Calculated properties

At the r²SCAN+rVV10 level, InGa2PaCl8 (P2/m) shows an energy above the convex hull of 135 meV atom⁻¹, a cohesive energy per atom of 3.65 eV/atom, a density ρ of 3.45 g/cm3 and a ΔH$_{f}$ (incl. SOC) of -1.483 eV/atom.
At the SevenNet-l3i5 (machine-learned potential) level, rock-salt ScSe (Fm-3m) (-0.75% biaxial strain in the (110) plane) shows a lowest Γ-point phonon frequency excluding acoustic modes (imaginary reported as negative) of 225.1 cm-1.
According to r²SCAN + SOC, Cu3TaTe3Se (R3m) (remark: The undoped crystal's own electrons and holes change the coefficient by 10 μV/K or more up to 10¹⁸ per cm³ at 900 K, and the second set's often at heavier doping and lower temperature too. Those values hang on the gap, and on giving electrons and holes the same relaxation time. r2SCAN usually makes a gap too narrow. HSE06 gives these bands a gap of 1.60 eV) has a thermopower of the undoped material at 600 K assuming DOS-proportional scattering of 930 μV K⁻¹ and a thermopower of the undoped material at 900 K assuming DOS-proportional scattering of 609 μV K⁻¹.
According to optPBE-vdW, CuNiSn$_{4}$ (No. 166) has an atomic volume of 22.3 Å³ per atom.